First-principles data

We ran optB88-vdW on trigonal TaZrN2 [#156] and found that its cell volume V is 57.02 Å³ and its number of atoms in the cell is 4.
We ran rev-vdW-DF2 on Cs2Au2Cl5 [P-1] and found that its conventional cell volume (9 atoms) is 292.7 Å³.